Simulation summary

formula	method	valence offset (film less substrate) [eV]	conduction offset (film less substrate) [eV]
Pmn21 Cu2HgSiSe4(110) on Pmc21 InGaN2(110) [wurtzite (10-10)]	r2SCAN+rVV10 with HSE06 band edges	0.92	0.37